Calculated properties

Formula & Symmetry & System & Method & Result \\
\hline
Sc$_2$InS$_4$ (scandium indium sulfide) & No. 227 & - & r²SCAN, Reuss's bound at 300 K & Reuss bulk modulus K$_R$ at 300 K (r2SCAN) 56.8 GPa \\
FeNi$_{14}$As (iron nickel arsenide) & No. 123 & - & DFT (r2SCAN) & average partial charge on iron by Bader partitioning 0.51 e; average partial charge on nickel by Bader partitioning -0.02 e; average partial charge on arsenic by Bader partitioning -0.18 e \\
antiperovskite Sr$_3$SnO & - & elements: metals & r²SCAN+rVV10 & lowest energy change on exchanging the positions of two dissimilar atoms 6.73 eV \\
intermetallic La$_2$NiGa & No. 11 & - & DFT (r2SCAN) & average partial charge on lanthanum by Bader partitioning 1.12 e; average partial charge on nickel by Bader partitioning -1.15 e; average partial charge on gallium by Bader partitioning -1.08 e \\